Simulation summary

Calculations on TiRhCoPb (F-43m) with HISS (remark: not the ground state) yield a unit-cell volume (16 atoms) of 249.8 Å³. With r²SCAN, we obtain for HfPtSn (F-43m) a unit-cell volume (Z = 4) of 255.4 Å³. Calculations on HfMnRuRh (F-43m, cubic) with mBEEF yield a unit-cell volume of 243.0 Å³, a number of formula units Z of 4 and a volume per atom of 15.18 Å³. With r²SCAN, we obtain for Be₃Zr₂O₇ (P-42₁m, tetragonal) a unit-cell volume (Z = 2) of 220.6 Å³. With GGA-PBE, we obtain for CuIrAl (Pmmm, orthorhombic) a unit-cell volume (3 atoms) of 49.83 Å³ and a volume per atom of 16.61 Å³. With PET-OMat-S (machine-learned potential), we obtain for PbMn₂Cl₆ (P-31m, trigonal) a unit-cell volume (9 atoms) of 236.3 Å³ and a volume per atom of 26.26 Å³. Calculations on USiS (P4/nmm, tetragonal) with rVV10 yield a unit-cell volume of 119.3 Å³ and a number of formula units Z of 2. Calculations on Ti2Rh6B (Fm-3m) with r²SCAN yield a unit-cell volume of 481.0 Å³ and a number of atoms in the cell of 36. Calculations on SrLa₃Mg₄ (I4₁/amd, tetragonal) with PET-OMat-S (machine-learned potential) yield a unit-cell volume of 1039 Å³ and a number of formula units Z of 4. With AM05, we obtain for Cu₇Zn (P2/m, monoclinic) a unit-cell volume (8 atoms) of 91.23 Å³. Calculations on Ca₂SeI₂ (R-3m, rhombohedral) with r²SCAN+rVV10 yield a unit-cell volume (hexagonal axes) of 506.4 Å³, a number of formula units Z of 3 and a volume per atom of 33.76 Å³. Calculations on NiPdIn₂ (Fm-3m, cubic) with r²SCAN+rVV10 yield a unit-cell volume of 258.4 Å³ and a number of formula units Z of 4. Calculations on L12 ScPt₃ (Pm-3m, cubic) with GGA-PBE yield a unit-cell volume of 64.28 Å³ and a number of formula units Z of 1. With MACE-MPA-0 (machine-learned potential), we obtain for Pt4Ag4MgPb3 (Pmm2) a unit-cell volume (Z = 1) of 243.7 Å³. Calculations on Na₂ZnSnO₄ (P2/m, monoclinic) with r²SCAN yield a unit-cell volume (8 atoms) of 91.28 Å³. With r²SCAN, we obtain for Sc₈P₃OS₄ (R-3m, rhombohedral) a unit-cell volume (hexagonal axes) of 831.8 Å³, a number of atoms in the cell of 48 and a volume per atom of 17.33 Å³. Calculations on Zn₁₉Hf₁₁Zr₈TaN₄₀ (Cm, monoclinic) with r²SCAN yield a unit-cell volume (Z = 2) of 1936 Å³. Calculations on BaPb₂As₂ (P-3m1, trigonal) with PET-OMAD-S (machine-learned potential) yield a unit-cell volume (5 atoms) of 158.2 Å³. With PET-OMat-S (machine-learned potential), we obtain for Y₂Ni₆AlTl₃ (C2/m, monoclinic) a unit-cell volume (Z = 2) of 416.5 Å³ and a volume per atom of 17.35 Å³. Calculations on MgZn₂O₃ (Cmc2₁, orthorhombic) with rigid-ion Morse (force field) yield a unit-cell volume (24 atoms) of 282.6 Å³. Calculations on V3Ni2Al13 (I4/mmm) with r²SCAN yield a unit-cell volume (Z = 2) of 530.6 Å³. Calculations on LaCrNi₂Tl₆ (Pmmn, orthorhombic) with GGA-PBE yield a unit-cell volume of 464.4 Å³ and a number of atoms in the cell of 20. With r²SCAN+U, we obtain for CuV6O15 (Cm) a unit-cell volume of 528.4 Å³ and a number of atoms in the cell of 44. With PBE+D3(BJ)+SOC, we obtain for Al₈Te₂Se₃S₃ (P3m1, trigonal) a unit-cell volume of 394.4 Å³ and a number of formula units Z of 1.